Simulation summary

N (nitrogen) (C2/c) by rev-vdW-DF2 => conventional cell volume (8 atoms) 164.3 Å³
B20 iron monosilicide by GGA-PBE => conventional cell volume 88.00 Å³, number of atoms in the cell 8, volume per atom 11.00 Å³
PtSi (platinum silicide) (C2/m) by r2SCAN+SOC => conventional cell volume 251.5 Å³, number of formula units Z 8
Mn(NO3)2 (manganese(II) nitrate) (Pa-3) by r2SCAN+U => conventional cell volume 450.0 Å³, number of formula units Z 4, volume per atom 12.50 Å³
Mg3Zn5O8 (Pm) by rigid-ion Morse (force field) => conventional cell volume 188.7 Å³, number of formula units Z 1
IrPtNi3Al5 (P4mm) by GGA-PBEsol => conventional cell volume (Z = 1) 126.0 Å³, volume per atom 12.60 Å³
NaBH4S4 (Pc) by r2SCAN meta-GGA => conventional cell volume (Z = 2) 348.0 Å³
In3AuP4 (I-42m) by HSE06 hybrid DFT => conventional cell volume (16 atoms) 392.8 Å³